DFT results

compound, space group, functional, magnetic moment per atom [Bohr magnetons per atom]
tetragonal Ni₂LaSrN₂, No. 115, r²SCAN, 0.2